DFT results

Crystal & Space group & Theory & Atomic volume [A^3/atom] \\
\hline
Na$_{4}$LiAl$_{2}$P & P$\bar{6}$m2 & LAK & 21.7 \\